DFT results

r²SCAN+SOC predicts that ordered Sn0.4Ge0.2Si0.4 (R-3m) has a unit cell volume (hexagonal axes, 30 atoms) of 785.8 Å³ and a volume per atom of 26.19 Å³.
PBEsol predicts that Ag3Al5 (Pmm2) has a unit cell volume of 129.9 Å³ and a number of atoms in the cell of 8.
PBEsol predicts that VIr3 (Pm-3m) has a unit cell volume (4 atoms) of 54.62 Å³ and a volume per atom of 13.65 Å³.
r2SCAN gives TaVN (P4/nmm) a unit cell volume of 69.17 Å³, a number of formula units Z of 2 and a volume per atom of 11.53 Å³.
PBEsol predicts that ordered V3W0.5Mo0.5 (P4/mmm) has a unit cell volume of 108.3 Å³ and a number of atoms in the cell of 8.
r2SCAN predicts that Ni7Au (Fm-3m) has a unit cell volume of 367.0 Å³ and a number of formula units Z of 4.
LDA gives Au2ZnGeS4 (I-42m) a unit cell volume (16 atoms) of 324.2 Å³.
r²SCAN+rVV10 predicts that CsCaBiCl6 (P312) has a unit cell volume of 324.4 Å³ and a number of formula units Z of 1.